Simulation summary

Q: What does r²SCAN give for the (101̄1) surface of Ti₂Ni₃Zn intermetallic [P3̄m1, #164]?
A: The specific surface energy is 2.2 J m⁻².

Q: What does r2SCAN+rVV10 give for the sodium chloride Na₃Cl [P4/mmm, #123]?
A: The plasma energy is 3.97 eV, the Fermi velocity v_F (rms) is 8.00 ×10⁵ m/s, the interconnect figure of merit ρλ is 25.5 ×10⁻¹⁶ Ω m², the minimum plasma energy ħω_p is 1.45 eV, the largest intraband plasma frequency is 4.75 eV and the ρλ product along the best axis is 18.0 ×10⁻¹⁶ Ω m².